Zr2PtCo3Si4 (P-4m2) by HSE06 => conventional cell volume 137.1 Å³, number of formula units Z 1
Hg2CdTe2Se (Cmc21) by HSE06+D3 => conventional cell volume (24 atoms) 757.0 Å³
CaHoV2O6 (Pc) by HSE06 => conventional cell volume (Z = 2) 217.4 Å³, volume per atom 10.87 Å³
Nb2NiAl3 (R-3m) by PBEsol => conventional cell volume (hexagonal axes, Z = 3) 263.3 Å³
Mo8Ir (I4/mmm) by PET-OMat-S (machine-learned potential) => conventional cell volume (18 atoms) 282.6 Å³
shandite-type Ni3Sn2S2 (R-3m) by MACE-MPA-0 (machine-learned potential) => conventional cell volume (hexagonal axes) 345.1 Å³, number of atoms in the cell 21
sphalerite-type CdTe by optB86b-vdW => conventional cell volume 280.5 Å³, number of formula units Z 4
Ca2SbBr (P-6m2) by PET-OMat-S (machine-learned potential) => conventional cell volume 152.9 Å³, number of formula units Z 1
Ba4SeTe3 (Cmmm) by mBEEF => conventional cell volume 684.5 Å³, number of formula units Z 2, volume per atom 42.78 Å³
Ni5Cu (P-6m2) by HSE06 (remark: doubtful) => conventional cell volume (6 atoms) 69.00 Å³, volume per atom 11.50 Å³
Cu7Al6 (R-3m) by EAM (force field) => conventional cell volume (hexagonal axes, 39 atoms) 564.3 Å³
O3-NaScO2 (R-3m) by PBEsol => conventional cell volume (hexagonal axes) 139.2 Å³, number of formula units Z 3, volume per atom 11.60 Å³
Co3Sn2S2 (R-3m) by PET-OMat-S (machine-learned potential) => conventional cell volume (hexagonal axes, Z = 3) 330.9 Å³
GeCSi3 (Cm) by GFN1-xTB (tight binding) => conventional cell volume (20 atoms) 353.1 Å³
Rb2MnF4 (Fmmm) by MACE-MPA-0+D3(BJ) (machine-learned potential) => conventional cell volume (Z = 4) 520.8 Å³
MnP-type FeP (Pnma) by PBEsol (remark: not the ground state) => conventional cell volume (8 atoms) 87.33 Å³, volume per atom 10.92 Å³